CoMn2Pt5 (space group No. 156), under biaxial strain of +3% in the (0001) plane, other dimensions fixed by DFT-PBEsol => DOS near EF (about ±0.2 eV) 1.147 states/eV per atom, electron spin polarization in an energy window around EF 9.37 %, largest atomic spin magnetic moment 3.724 μB, mean in-plane stress σ∥ (positive = tensile) 12.20 GPa
Al2GeS (space group No. 122), temperature: 600 K by DFT (r2SCAN) => lattice thermal conductivity κL of an individual 100 nm crystallite along the a axis 4.2 W/m·K, lattice contribution to the thermal conductivity along b within one grain of size 100 nm 4.2 W/m·K, κL ∥ c (within one 100 nm grain) 4.3 W/m·K
Fe2Mg2Y (space group No. 139) by DFT-PBEsol => wavenumber of the lowest-lying optical phonon at the Brillouin zone centre (negative if imaginary) 142.1 cm^-1
TiSi2(001) [Fddd]/Ag2BaGeS4(110) [I-42m] junction by r²SCAN+rVV10 (remark: this method failed a lab check: work of separation) => work of separation W_sep 1.25 J m-2